In2 Mg2 O5 in P63/mmc, hexagonal
functional: PBEsol
cell volume V: 233.5 Å³
number of formula units Z: 2

F6 Li1 P1 in R-3, rhombohedral
functional: r²SCAN+rVV10
unit-cell volume (hexagonal axes, 24 atoms): 244.8 Å³